r2SCAN predicts that Ti$_{2}$MnIr$_{2}$ZnAl$_{2}$ (space group No. 115) has a volume per atom of 13.8 A^3/atom.
HSE06 gives CaZn2As2 (space group P4/nmm) (remark: doubtful: it includes the strain energy of another functional's geometry) a ΔE$_{f}$ of -0.47 eV per atom.
r2SCAN gives ordered In$_{0.5}$Ga$_{0.5}$N (space group No. 122) a shear modulus G of 78.8 GPa, a Young's modulus of 204 GPa, a Poisson ratio of 0.29, a volumetric mass density of 6.62 g/cm³, a B of 166 GPa and a universal anisotropy index A^U of 1.2.
SOGGA gives Na$_{2}$ZnGe$_{2}$Se$_{6}$ (space group No. 69) a computed largest gap near E$_{F}$ of 1.377 eV and a computed occupied-unoccupied gap of 1.377 eV. As measured, Na2ZnGe2Se6 (tetragonal) has a band gap of 2.36 eV.
r2SCAN predicts that Co$_{3}$Ir (space group No. 59) has a mean Bader charge on cobalt atoms of 0.26 e and a mean Bader charge on iridium atoms of -0.78 e.
r2SCAN+rVV10 predicts that BiSbO$_{3}$ (space group No. 58) has a 5p orbital population per Sb atom (occupied states) of 1.6, a barycentre of the filled part of the Sb 5p band referenced to the valence band edge E$_{v}$ of -3.02 eV, a 2p orbital population per O atom (occupied states) of 5.0 and a barycentre of the filled part of the O 2p band referenced to the valence band edge E$_{v}$ of -2.57 eV.
r2SCAN predicts that LaMgAu2Ga (space group No. 119) has a worst-axis ρ$_{0λ}$ of 18.0 ×10⁻¹⁶ Ω m².
r2SCAN gives Ti$_{4}$NiCu (space group No. 123) a Ti–Ni nearest-neighbor distance of 2.60 Å and a Ti–Cu nearest-neighbor distance of 2.69 Å.
HSE06 gives Cd2SiS4 (space group I-4) a computed E$_{g}$ (direct) of 3.42 eV.
r2SCAN with spin–orbit coupling predicts that electrons in the conduction band of Ca$_{2}$GaNbO$_{6}$ (space group No. 12) has a S at carrier concentration 1e+18 cm⁻³ and T = 300 K of -586 μV/K, a S at carrier concentration 1e+19 cm⁻³ and T = 300 K of -392 μV/K, a S at carrier concentration 1e+20 cm⁻³ and T = 300 K of -218 μV/K and a S at carrier concentration 1e+21 cm⁻³ and T = 300 K of -94 μV/K.
r2SCAN gives Rb$_{2}$PaW$_{3}$O$_{12}$ (space group No. 166) a worst-axis ρ$_{0λ}$ of 45.1 ×10⁻¹⁶ Ω m².
PBEsol predicts that In$_{4}$AlAs$_{4}$Sb (space group No. 160) has a volume per atom of 28.4 A^3/atom.